First-principles data

| compound | symmetry | functional | result |
|---|---|---|---|
| Ag5CuIn2 | Pmm2 | PET-MAD-S 1.6 (machine-learned potential) | conventional cell volume 140.6 Å³; number of atoms in the cell 8; volume per atom 17.58 Å³ |
| Co8Ni3 | C2/m | EAM (force field) | conventional cell volume 244.0 Å³; number of formula units Z 2 |
| Ge2S3 | R-3m | r²SCAN+rVV10 | conventional cell volume (hexagonal axes) 288.3 Å³; number of atoms in the cell 15; volume per atom 19.22 Å³ |
| orthorhombic Ni$_3$V | Fmmm, no. 69 | PET-OMat-S (machine-learned potential) | conventional cell volume 178.7 Å³; number of atoms in the cell 16; volume per atom 11.17 Å³ |
| cubic Al$_4$CdMnO$_8$ | F$\bar{4}$3m, no. 216 | r2SCAN meta-GGA | conventional cell volume (Z = 4) 570.4 Å³; volume per atom 10.19 Å³ |
| TlPuGeO5 | P-1 | r2SCAN meta-GGA | conventional cell volume 244.2 Å³; number of atoms in the cell 16 |
| trigonal GaCoFe | P$\bar{3}$m1, no. 164 | r2SCAN meta-GGA | conventional cell volume 71.76 Å³; number of formula units Z 2 |
| CoFe8Pt3 | P2/m | SevenNet-0 (machine-learned potential) | conventional cell volume 155.4 Å³; number of formula units Z 1 |